Calculated properties

According to PET-MAD-S 1.6 (machine-learned potential), Cl3GeRb (space group Amm2, no. 38) has an energy relative to the R-3 structure of -9.84 meV/atom.